Calculated properties

Compound & Space group & Theory & Result \\
\hline
Ba$_{2}$BiO & No. 140 & DFT-PBE & conventional cell volume (Z = 4) 543.5 Å³ \\
NO$_{5}$RbTi$_{3}$ & No. 12 & r2SCAN+rVV10 & cell volume (40 atoms) 546.0 Å³ \\
B19 AuTi martensite & - & EAM (force field) & cell volume V (Z = 2) 71.69 Å³ \\
BaHfN2 & I-42d & optB86b-vdW & cell volume V 301.8 Å³; number of atoms in the cell 16; volume per atom 18.86 Å³ \\
Al$_{5}$W & No. 182 & PET-OMat-S (machine-learned potential) & cell volume V (12 atoms) 184.8 Å³ \\
BiSe$_{3}$Sn & No. 148 & optB88-vdW & unit cell volume (hexagonal axes) 914.4 Å³; number of atoms in the cell 30; volume per atom 30.48 Å³ \\
GeINaO$_{6}$ & No. 149 & DFT-r2SCAN & cell volume 112.1 Å³; number of atoms in the cell 9 \\
B3N2Sb & P-4m2 & PET-MAD-S 1.6 (machine-learned potential) & unit cell volume 116.0 Å³; number of formula units Z 2 \\
BaS$_{3}$Sb$_{6}$Sc$_{6}$Sr$_{2}$Zr$_{6}$ & No. 71 & DFT-PBEsol & unit-cell volume (48 atoms) 1130 Å³; volume per atom 23.55 Å³ \\
B2 CuPd & - & SevenNet-0 (machine-learned potential) & cell volume V (Z = 1) 27.42 Å³ \\
bcc Nb & - & PW91 & unit cell volume (2 atoms) 36.29 Å³ \\
AgCoSn$_{8}$ & No. 21 & DFT-PBEsol & unit cell volume (Z = 2) 464.4 Å³ \\